Simulation summary

[r²SCAN] Sc3Mn4Ge4 in Immm, (0 1 1) slab: vacuum work function = 3.4 eV
[r²SCAN] CrIrCo2 in Cmcm, (1 1 0) slab, t_film = 8.8 Å (remark: doubtful): vacuum work function = 4.9 eV
[r²SCAN] Cu6Zn6Al in I4/mmm, (1 1 2) slab: vacuum work function = 4.6 eV
[r²SCAN] W3O7(PO4) in P212121, (0 1 1) slab, top layer WO (out of WO2), then O (out of WO2) and OP: vacuum work function = 6.3 eV
[GGA-PBEsol] BaRuRhP2 in I-4m2, (1 0 0) slab, t_film = 4.0 Å: vacuum work function = 4.4 eV
[r2SCAN+rVV10] AuTaTe5 in Cmcm, (0 2 1) slab, top layer Te, then Te, Au and Te: vacuum work function = 5.0 eV
[r²SCAN] MnAl2 in Cmcm, (0 0 1) slab, top layer MnAl2, then MnAl2: vacuum work function = 4.5 eV
[r²SCAN] MgAgSn in I4/mmm, (1 1 0) slab, t_film = 9.0 Å: vacuum work function = 4.0 eV